{"compound": "trigonal intermetallic PtNi2", "space_group": "P-3m1", "method": "DFT-PBE", "conventional cell volume (Z = 1) [Å³]": 38.46, "volume per atom [Å³]": 12.82}
{"compound": "tetragonal HfSnO4 (hafnium tin oxide)", "space_group": "I41/a", "method": "LC-ωPBE", "conventional cell volume (Z = 4) [Å³]": 265.2}
{"compound": "orthorhombic Cu2MnGeO4", "space_group": "C222", "method": "r2SCAN+U", "conventional cell volume [Å³]": 234.1, "number of formula units Z": 2}
{"compound": "tetragonal PbTiO3", "space_group": "P4mm", "method": "PET-OMAD-S (machine-learned potential)", "conventional cell volume (5 atoms) [Å³]": 63.20}
{"compound": "orthorhombic Bi2TiO5 (bismuth titanium oxide)", "space_group": "Cmc21", "method": "PET-OMat-S (machine-learned potential)", "conventional cell volume (Z = 4) [Å³]": 514.7}
{"compound": "FeNiRh4Al2", "space_group": "P4/mmm", "method": "DFT-r2SCAN", "conventional cell volume (8 atoms) [Å³]": 104.6}
{"compound": "WAs2", "space_group": "C2/m", "method": "DFT-r2SCAN", "conventional cell volume (Z = 4) [Å³]": 204.0, "volume per atom [Å³]": 17.00}
{"compound": "trigonal Sr3Li2Zn2Sb4 (strontium lithium zinc antimonide)", "space_group": "P-3m1", "method": "SOGGA", "conventional cell volume (11 atoms) [Å³]": 292.0}
{"compound": "rhombohedral intermetallic Fe4Co", "space_group": "R-3m", "method": "DFT-PBEsol", "remark": "doubtful", "conventional cell volume (hexagonal axes, Z = 3) [Å³]": 147.7}
{"compound": "LuIrSn", "space_group": "P-62m", "method": "DFT-r2SCAN", "conventional cell volume (Z = 3) [Å³]": 181.9, "volume per atom [Å³]": 20.21}
{"compound": "9R-BaGeO3", "method": "DFT-PBE", "conventional cell volume (hexagonal axes, Z = 9) [Å³]": 622.5}
{"compound": "orthorhombic intermetallic NiCu3", "space_group": "Pmmm", "method": "r2SCAN+rVV10", "conventional cell volume (4 atoms) [Å³]": 43.98, "volume per atom [Å³]": 10.99}
{"compound": "rutile MgF2", "space_group": "P42/mnm", "method": "r2SCAN+rVV10", "conventional cell volume [Å³]": 64.50, "number of formula units Z": 2}
{"compound": "Y3AuAg2", "space_group": "P-3m1", "method": "DFT-HSE06", "conventional cell volume (Z = 1) [Å³]": 142.8}
{"compound": "monoclinic CdP4 (cadmium phosphide)", "space_group": "P21/c", "method": "DFT-HSE06", "conventional cell volume [Å³]": 206.7, "number of formula units Z": 2, "volume per atom [Å³]": 20.67}
{"compound": "Pt3AuBi8", "space_group": "R-3", "method": "DFT-PBEsol", "conventional cell volume (hexagonal axes, Z = 3) [Å³]": 931.9}
{"compound": "monoclinic NiTlSe (nickel thallium selenide)", "space_group": "C2/m", "method": "DFT-PBEsol", "conventional cell volume (Z = 4) [Å³]": 252.5}
{"compound": "Pt5Au4", "space_group": "I4/mmm", "method": "r2SCAN+rVV10", "conventional cell volume (Z = 2) [Å³]": 288.4}
{"compound": "cubic Sr2MgIrO6 (strontium magnesium iridium oxide)", "space_group": "Fm-3m", "method": "PET-OMat-S (machine-learned potential)", "conventional cell volume [Å³]": 506.6, "number of formula units Z": 4}
{"compound": "A15 Mo3Ge", "space_group": "Pm-3n", "method": "DFT-PBE", "conventional cell volume (Z = 2) [Å³]": 121.8, "volume per atom [Å³]": 15.23}
{"compound": "monoclinic PrP2 (praseodymium phosphide)", "space_group": "P21/c", "method": "DFT-PBE", "conventional cell volume [Å³]": 265.4, "number of formula units Z": 4}
{"compound": "monoclinic Al3InAsSb3", "space_group": "Cm", "method": "DFT-r2SCAN", "conventional cell volume [Å³]": 463.4, "number of formula units Z": 2}
{"compound": "monoclinic ordered Mg0.2Cd0.4Hg0.4O", "space_group": "C2/m", "method": "MACE-MPA-0 (machine-learned potential)", "conventional cell volume [Å³]": 272.9, "number of atoms in the cell": 20}
{"compound": "tetragonal TaMo3Si8 (tantalum molybdenum silicide)", "space_group": "P4/mmm", "method": "DFT-r2SCAN", "conventional cell volume (12 atoms) [Å³]": 163.7, "volume per atom [Å³]": 13.64}
{"compound": "B2 TmZn", "method": "AM05", "conventional cell volume (Z = 1) [Å³]": 41.60}
{"compound": "tetragonal ScCuOTe", "space_group": "P4/nmm", "method": "DFT (LDA)", "conventional cell volume [Å³]": 125.8, "number of formula units Z": 2}
{"compound": "orthorhombic intermetallic BaSrZnBi2", "space_group": "Cmc21", "method": "DFT-r2SCAN", "conventional cell volume [Å³]": 716.2, "number of formula units Z": 4}
{"compound": "monoclinic Ga2NAs", "space_group": "Cm", "method": "MACE-MPA-0 (machine-learned potential)", "conventional cell volume (Z = 6) [Å³]": 414.0}
{"compound": "monoclinic HfZrN2O", "space_group": "Cm", "method": "DFT-r2SCAN", "conventional cell volume (Z = 6) [Å³]": 359.0}
{"compound": "cubic Li6ZnI8 (lithium zinc iodide)", "space_group": "Fm-3m", "method": "r2SCAN+rVV10", "conventional cell volume (Z = 4) [Å³]": 1667}
{"compound": "hexagonal intermetallic SrZn2", "space_group": "P6/mmm", "method": "DFT-r2SCAN", "conventional cell volume [Å³]": 75.24, "number of formula units Z": 1}
{"compound": "orthorhombic Hf4Fe4Cu2Rh2AlIn3", "space_group": "Fmm2", "method": "PET-OMat-S (machine-learned potential)", "remark": "not the ground state", "conventional cell volume [Å³]": 1001, "number of formula units Z": 4}